Computed values

crystal	method	remark	result
amorphous SiO2-B2O3-Na2O-Al2O3 (14.7 mol% B2O3, 12 mol% Na2O and 6.7 mol% Al2O3, balance SiO2)	r²SCAN+rVV10	a learned potential made the glass	harmonic vibrational heat capacity per unit mass at 500 K 1.04 J/(g K); harmonic vibrational heat capacity per unit mass at 600 K 1.11 J/(g K)
amorphous Hf58Si25Nb17 oxide	r²SCAN+rVV10	a learned potential made the glass	harmonic vibrational heat capacity per unit mass at 100 K 0.142 J/(g K); harmonic vibrational heat capacity per unit mass at 150 K 0.212 J/(g K); harmonic vibrational heat capacity per unit mass at 200 K 0.267 J/(g K); harmonic vibrational heat capacity per unit mass at 250 K 0.310 J/(g K); harmonic vibrational heat capacity per unit mass at 300 K 0.343 J/(g K); harmonic vibrational heat capacity per unit mass at 400 K 0.388 J/(g K)
amorphous As14Ge31Se55	r²SCAN+rVV10	a learned potential made the glass	harmonic vibrational heat capacity per unit mass at 500 K 0.320 J/(g K); harmonic vibrational heat capacity per unit mass at 600 K 0.322 J/(g K)
amorphous Zr59Y35Ti6 oxide	r²SCAN+rVV10	a learned potential made the glass	harmonic vibrational heat capacity per unit mass at 100 K 0.183 J/(g K); harmonic vibrational heat capacity per unit mass at 150 K 0.288 J/(g K); harmonic vibrational heat capacity per unit mass at 200 K 0.367 J/(g K); harmonic vibrational heat capacity per unit mass at 250 K 0.424 J/(g K); harmonic vibrational heat capacity per unit mass at 300 K 0.465 J/(g K); harmonic vibrational heat capacity per unit mass at 400 K 0.515 J/(g K)
amorphous Si63La37 oxynitride with 60% N	r²SCAN+rVV10	a learned potential made the glass	harmonic vibrational heat capacity per unit mass at 100 K 0.171 J/(g K); harmonic vibrational heat capacity per unit mass at 150 K 0.257 J/(g K); harmonic vibrational heat capacity per unit mass at 200 K 0.329 J/(g K); harmonic vibrational heat capacity per unit mass at 250 K 0.388 J/(g K); harmonic vibrational heat capacity per unit mass at 300 K 0.437 J/(g K); harmonic vibrational heat capacity per unit mass at 400 K 0.507 J/(g K)
amorphous Al2O3-B2O3-GeO2-TiO2 (26.4 mol% GeO2, 18.2 mol% B2O3 and 8.3 mol% TiO2, balance Al2O3)	r²SCAN+rVV10	a learned potential made the glass	harmonic vibrational heat capacity per unit mass at 100 K 0.232 J/(g K); harmonic vibrational heat capacity per unit mass at 150 K 0.384 J/(g K); harmonic vibrational heat capacity per unit mass at 200 K 0.515 J/(g K); harmonic vibrational heat capacity per unit mass at 250 K 0.623 J/(g K); harmonic vibrational heat capacity per unit mass at 300 K 0.711 J/(g K); harmonic vibrational heat capacity per unit mass at 400 K 0.836 J/(g K)
amorphous Fe63Hf14Ni23	r2SCAN meta-GGA	a learned potential made the glass	harmonic vibrational heat capacity per unit mass at 500 K 0.329 J/(g K); harmonic vibrational heat capacity per unit mass at 600 K 0.332 J/(g K)
amorphous As22Te78	r²SCAN+rVV10	a learned potential made the glass	harmonic vibrational heat capacity per unit mass at 500 K 0.213 J/(g K); harmonic vibrational heat capacity per unit mass at 600 K 0.214 J/(g K)
amorphous Ti0.58Hf0.37Ge0.05O2	r²SCAN+rVV10	a learned potential made the glass	harmonic vibrational heat capacity per unit mass at 500 K 0.509 J/(g K); harmonic vibrational heat capacity per unit mass at 600 K 0.528 J/(g K)
amorphous B22Fe73W5	r2SCAN meta-GGA	a learned potential made the glass	harmonic vibrational heat capacity per unit mass at 100 K 0.205 J/(g K); harmonic vibrational heat capacity per unit mass at 150 K 0.293 J/(g K); harmonic vibrational heat capacity per unit mass at 200 K 0.347 J/(g K); harmonic vibrational heat capacity per unit mass at 250 K 0.382 J/(g K); harmonic vibrational heat capacity per unit mass at 300 K 0.405 J/(g K); harmonic vibrational heat capacity per unit mass at 400 K 0.432 J/(g K)
amorphous Ge30Si30Se40	r²SCAN+rVV10	a learned potential made the glass	harmonic vibrational heat capacity per unit mass at 100 K 0.227 J/(g K); harmonic vibrational heat capacity per unit mass at 150 K 0.289 J/(g K); harmonic vibrational heat capacity per unit mass at 200 K 0.326 J/(g K); harmonic vibrational heat capacity per unit mass at 250 K 0.349 J/(g K); harmonic vibrational heat capacity per unit mass at 300 K 0.363 J/(g K); harmonic vibrational heat capacity per unit mass at 400 K 0.379 J/(g K)
amorphous Sn52Zn48 oxide	r²SCAN+rVV10	a learned potential made the glass	harmonic vibrational heat capacity per unit mass at 100 K 0.185 J/(g K); harmonic vibrational heat capacity per unit mass at 150 K 0.269 J/(g K); harmonic vibrational heat capacity per unit mass at 200 K 0.333 J/(g K); harmonic vibrational heat capacity per unit mass at 250 K 0.380 J/(g K); harmonic vibrational heat capacity per unit mass at 300 K 0.415 J/(g K); harmonic vibrational heat capacity per unit mass at 400 K 0.458 J/(g K)
amorphous Sn0.8Ge0.2O2	r²SCAN+rVV10	a learned potential made the glass	harmonic vibrational heat capacity per unit mass at 500 K 0.467 J/(g K); harmonic vibrational heat capacity per unit mass at 600 K 0.484 J/(g K)
amorphous As38Ge27Se35	r²SCAN+rVV10	a learned potential made the glass	harmonic vibrational heat capacity per unit mass at 500 K 0.323 J/(g K); harmonic vibrational heat capacity per unit mass at 600 K 0.325 J/(g K)
amorphous Sb0.5Se0.5	r²SCAN+rVV10	a learned potential made the glass	harmonic vibrational heat capacity per unit mass at 500 K 0.246 J/(g K); harmonic vibrational heat capacity per unit mass at 600 K 0.247 J/(g K)
amorphous Si0.65Al0.3Y0.05OxNy (N/(N+O) = 0.55)	r²SCAN+rVV10	a learned potential made the glass	harmonic vibrational heat capacity per unit mass at 500 K 0.924 J/(g K); harmonic vibrational heat capacity per unit mass at 600 K 0.985 J/(g K)